Q: What does DD-RSH-CAM give for Sb on Ge's site in BeGeN2 (space group Pna21)?
A: The (−/+) charge transition level above the VBM is 4.30 eV and the (−/+) charge transition level below the CBM is 1.37 eV.

Task: estimate the PBE0 result for substitutional yttrium on the hafnium site adjacent to hydrogen in an interstitial position in m-HfO₂.
Answer: (0/+) charge transition level above the VBM 0.65 eV and (2−/0) charge transition level above the VBM 4.68 eV

Task: estimate the r²SCAN with HSE06 band edges result for substitutional tin on the gallium site in hexagonal Ga₂S₃ (site 6a at 0.01 0.33 0) (remark: further charges may be stable).
Answer: (−/+) charge transition level above the VBM 1.76 eV and (−/+) charge transition level below the CBM 1.17 eV

Q: What does DFT-r2SCAN give for Si on Ge's site next to a vacancy of O in rutile GeO2 (space group P42/mnm)?
A: The (0/2+) charge transition level above the VBM is 1.70 eV.

Q: What does r²SCAN with HSE06 band edges give for substitutional magnesium on the gallium site in orthorhombic perovskite LaGaO₃?
A: The (−/0) charge transition level above the VBM is 0.66 eV and the (−/0) charge transition level below the CBM is 4.75 eV.

Q: What does DFT-HSE06 give for cobalt in an interstitial position in amorphous ZrO (atomic ratio Zr:O = 33.3:66.7) (mean over sites) (remark: this method failed its lab check; a learned potential made the glass)?
A: The (0/+) charge transition level above the VBM is 4.26 eV and the (0/+) charge transition level below the CBM is 0.95 eV.

Task: estimate the DFT-HSE06 result for substitutional carbon on the phosphorus site in orthorhombic SiP₂ (space group Pbam) (site 4h at 0.04 0.88 0.5).
Answer: (−/0) charge transition level above the VBM 0.67 eV and (−/0) charge transition level below the CBM 1.20 eV

Q: What does DFT-HSE06 give for In on Cd's site in CdGaON (space group Pca21)?
A: The (0/+) charge transition level above the VBM is 1.63 eV and the (0/+) charge transition level below the CBM is 0.02 eV.